DFT results

Crystal  Symmetry  Theory  Result
monoclinic LaO6Sr2W  C2/m  GGA-PBEsol  conventional cell volume (20 atoms) 295.6 Å³
alpha-CF4  C2/c  r²SCAN+D3(BJ)-ATM  volume of the conventional unit cell 254.1 Å³; number of formula units Z 4
tetragonal FeLa2O4  I4/mmm  GGA-PBEsol  conventional cell volume 182.2 Å³; number of formula units Z 2
trigonal AlCuO5Sc2  P3m1  r²SCAN+rVV10  unit-cell volume 102.6 Å³; number of formula units Z 1
tetragonal Ba2Ca2OSb2  I4/mmm  HSE06 hybrid DFT  cell volume (Z = 2) 425.6 Å³
beta-Sn  I4_1/amd  GGA-PBE  unit cell volume 113.5 Å³; number of atoms in the cell 4; volume per atom 28.39 Å³
CsRbAu2SSe  Amm2  PET-MAD-S 1.6+D3(BJ) (machine-learned potential)  volume of the conventional unit cell 425.3 Å³; number of formula units Z 2
trigonal C3Mo2NbW3  P3m1  PET-MAD-S 1.6 (machine-learned potential)  unit cell volume 114.5 Å³; number of atoms in the cell 9; volume per atom 12.72 Å³
hexagonal AsC2SeZr4  P-6m2  GGA-PBEsol  cell volume V (Z = 1) 128.2 Å³
monoclinic BaCaS4Sr2  P2/m  r²SCAN+D3(BJ)-ATM  cell volume (8 atoms) 220.5 Å³
rhombohedral AlGa3InP5  R3m  GFN1-xTB (tight binding)  volume of the conventional unit cell (hexagonal axes) 684.1 Å³; number of atoms in the cell 30; volume per atom 22.80 Å³
trigonal Bi2S3  P31c  MACE-MPA-0 (machine-learned potential)  volume of the conventional unit cell (Z = 4) 542.7 Å³